At the r2SCAN meta-GGA level, LiBO2 (P3121) shows a cell volume V (Z = 3) of 84.48 Å³. At the PET-OMATPES (a learned potential that was trained on r2SCAN), at its own relaxed structure and not DFT's level, Cu2MnIn (Fm-3m) shows a cell volume V of 235.5 Å³, a number of atoms in the cell of 16 and a volume per atom of 14.72 Å³. At the r2SCAN meta-GGA level, YZrFe4 (F-43m) shows a cell volume V of 378.0 Å³ and a number of formula units Z of 4. According to r2SCAN+rVV10, tetragonal CrAg3O4Cl (#129) has a cell volume V (18 atoms) of 279.2 Å³. At the r2SCAN meta-GGA level, tetragonal Al2ScSi (#139) shows a cell volume V of 133.1 Å³ and a number of formula units Z of 2. According to HSE06 hybrid DFT, In2Ga3NAs4 (R3m) has a cell volume V (hexagonal axes) of 670.4 Å³, a number of atoms in the cell of 30 and a volume per atom of 22.35 Å³. According to r2SCAN meta-GGA, rhombohedral W2RbO6 (#160) has a cell volume V (hexagonal axes, 54 atoms) of 822.4 Å³ and a volume per atom of 15.23 Å³. At the DFT (PBEsol) level, cubic perovskite TiCaO3 shows a cell volume V of 56.81 Å³, a number of formula units Z of 1 and a volume per atom of 11.36 Å³. At the r2SCAN meta-GGA level, In4Se5 (Pm) shows a cell volume V (Z = 1) of 285.8 Å³. According to PET-OMat-S (machine-learned potential), tetragonal PbMgCs2Te4 (#121) has a cell volume V (16 atoms) of 672.1 Å³. According to r2SCAN+D3(BJ), trigonal Mo3ZrS7Te (#156) has a cell volume V (Z = 1) of 237.0 Å³. According to r2SCAN meta-GGA, RbMnFeSe3 (C2221) has a cell volume V of 676.3 Å³ and a number of atoms in the cell of 24. At the DFT-LDA level, orthorhombic AgAuMg2Sr (#42) shows a cell volume V (Z = 4) of 454.9 Å³. At the rev-vdW-DF2 level, rock-salt LaTe (Fm-3m) shows a cell volume V (8 atoms) of 273.0 Å³ and a volume per atom of 34.13 Å³. At the r2SCAN+rVV10 level, trigonal Cd6S3SeTe2 (#156) shows a cell volume V of 342.6 Å³ and a number of formula units Z of 1. According to r2SCAN meta-GGA, diamond cubic Si (#227) has a cell volume V of 161.0 Å³, a number of atoms in the cell of 8 and a volume per atom of 20.13 Å³. At the HSE06 hybrid DFT level, rhombohedral PbLa2MgO6 (#148) shows a cell volume V (hexagonal axes) of 404.3 Å³ and a number of atoms in the cell of 30. According to vdW-DF3-opt2, tetragonal CdNaPO4 (#82) has a cell volume V (Z = 2) of 217.0 Å³. At the PET-OMAD-S (machine-learned potential) level, orthorhombic Al2TaW (#65) shows a cell volume V (8 atoms) of 125.8 Å³ and a volume per atom of 15.73 Å³. According to MACE-MPA-0 (machine-learned potential), monoclinic Bi3Cs3S3Te2Se (#8) has a cell volume V of 855.2 Å³, a number of formula units Z of 2 and a volume per atom of 35.63 Å³. According to DFT (PBEsol), rhombohedral Cu2Ag3 (#166) has a cell volume V (hexagonal axes) of 220.5 Å³ and a number of formula units Z of 3. According to DFT-LDA, hexagonal WNbS4 (#187) has a cell volume V of 105.3 Å³ and a number of atoms in the cell of 6. According to DFT (PBE), monoclinic Ga6WHf (#12) has a cell volume V of 262.2 Å³ and a number of formula units Z of 2. According to HSE06 hybrid DFT, triclinic InAlFe3Si3 (#2) has a cell volume V (16 atoms) of 201.3 Å³ and a volume per atom of 12.58 Å³. At the r2SCAN meta-GGA level, trigonal Nb2Ti4CN5 (#164) shows a cell volume V of 120.6 Å³ and a number of atoms in the cell of 12. At the GFN1-xTB (tight binding) level, rock salt TiN shows a cell volume V of 73.33 Å³ and a number of formula units Z of 4. At the r2SCAN meta-GGA level, triclinic V2Zn3O8 (#2) shows a cell volume V of 159.9 Å³ and a number of formula units Z of 1. According to HSE06 hybrid DFT, tetragonal Mg3Pb2Sr2Tl2Ge4Se16 (#122) has a cell volume V of 3276 Å³, a number of formula units Z of 4 and a volume per atom of 28.24 Å³. According to LAK, AgLaYAl (F-43m) has a cell volume V of 440.9 Å³ and a number of formula units Z of 4. According to HSE12s+SOC, monoclinic V2Nb2B3 (#12) has a cell volume V (Z = 2) of 168.3 Å³ and a volume per atom of 12.02 Å³. According to DFT (PBEsol), tetragonal Al5Co (#140) has a cell volume V of 365.8 Å³ and a number of formula units Z of 4. At the r2SCAN+rVV10 level, orthorhombic Ru2Li3F12 (#35) shows a cell volume V of 382.5 Å³ and a number of atoms in the cell of 34.